Simulation summary

crystal & space group & method & result & experimental value \\
\hline
BaC$_{2}$F$_{2}$O$_{6}$Pb$_{2}$ & R-3m, rhombohedral & HSE06 & calculated direct band gap 5.45 eV; calculated SOC-corrected band gap 5.04 eV; calculated direct band gap with SOC 5.06 eV & - \\
Al$_{3}$O$_{6}$V & R3, rhombohedral & r2SCAN+U & calculated direct band gap 1.80 eV & - \\
AsBCaF$_{10}$ & Pnma, orthorhombic & HSE06 & calculated direct band gap 7.94 eV; calculated SOC-corrected band gap 7.94 eV & - \\
ice XI (water) & - & HSE06 & calculated direct band gap 7.59 eV; calculated SOC-corrected band gap 7.39 eV & H2O (ice, P63/mmc): optical gap = 7.4 eV (ultraviolet absorption edge) \\